Q: What does DFT-r2SCAN give for Ni2IrSn4 (R-3m)?
A: The calculated band gap Eg is 0.00 eV.

Q: What does DFT-HSE06 give for HfPo2 (P-3m1, #164)?
A: The calculated band gap Eg is 0.00 eV.

Task: estimate the DFT-HSE06 result for Mg2BeBr6 (C2/c).
Answer: calculated band gap Eg 5.52 eV

Q: What does HISS give for ordered Cd0.5Hg0.25Mg0.25S (Pmm2, #25)?
A: The calculated band gap Eg is 2.44 eV.

Q: What does HSE06+D3(BJ) give for Ge3TeS3Se2 (P3m1, #156)?
A: The calculated band gap Eg is 0.00 eV.

Task: estimate the optPBE-vdW result for chalcopyrite-type ZnSnSb2.
Answer: calculated band gap Eg 0.00 eV
Experiment gives it a band gap of 0.4 eV (chalcopyrite).

Task: estimate the GW (G0W0@r²SCAN) result for CaAg2SnTe4 (I-42m, #121).
Answer: calculated band gap Eg 1.52 eV

Q: What does HISS give for kesterite-type Cu2ZnSnS4 (r²SCAN-relaxed geometry)?
A: The calculated band gap Eg is 1.81 eV.

Task: estimate the DFT-r2SCAN result for Sc3Mn (Cmcm, #63).
Answer: calculated band gap Eg 0.00 eV

Task: estimate the DFT-HSE06 result for C14H11NO (P21, #4).
Answer: calculated band gap Eg 3.64 eV

Q: What does DFT-HSE06 give for Ba2CeF8 (C2/m, #12)?
A: The calculated band gap Eg is 4.05 eV.

Q: What does DFT-HSE06 give for C15H21BrO2 (P21, #4)?
A: The calculated band gap Eg is 5.02 eV.